Calculated properties

1. Mg2(SO3)(SO4) (P-1): r²SCAN stiffness coefficient c45 -14.7 GPa, stiffness coefficient c46 -0.3 GPa, stiffness coefficient c56 -3.5 GPa
2. BaMg₂Ag (R3m, rhombohedral): r²SCAN occupation n_5p per Ba atom 6.0, centre of gravity of the occupied Ba 5p states with respect to the Fermi energy -14.35 eV, occupation n_4d per Ag atom 9.9, centre of gravity of the occupied Ag 4d states with respect to the Fermi energy -5.06 eV